We ran PET-MAD on the (001) surface of titanium tantalum antimonide TiTaSb in I4/mmm, No. 139 and found that its E_ads(CO, molecular) (MLIP energies and geometries) is -1.28 eV.